Simulation summary

rock-salt TiN [Fm-3m]
functional: MEAM (force field)
volume of the conventional unit cell (8 atoms): 76.17 Å³
volume per atom: 9.521 Å³

YMnSi [P4/nmm]
functional: PBEsol
unit cell volume: 106.4 Å³
number of atoms in the cell: 6

In3Ga2Al2As7 [I-4m2]
functional: GFN1-xTB (tight binding)
remark: doubtful: the cell isn't fully relaxed
volume of the unit cell (28 atoms): 676.7 Å³
volume per atom: 24.17 Å³

Ba5Nb4O15 [P-3m1]
functional: r2SCAN
unit-cell volume: 345.7 Å³
number of formula units Z: 1

W3Ta [Pm-3n]
functional: MACE-MPA-0 (machine-learned potential)
volume of the conventional unit cell: 133.7 Å³
number of atoms in the cell: 8
volume per atom: 16.72 Å³

LiSbO2 [P3m1]
functional: SevenNet-0+D3(BJ) (machine-learned potential)
unit cell volume (Z = 1): 57.44 Å³

Sc4CP2 [Pbam]
functional: r2SCAN
unit cell volume (Z = 2): 250.6 Å³

Ni4CoSn [C2/m]
functional: PBEsol
volume of the unit cell (12 atoms): 141.4 Å³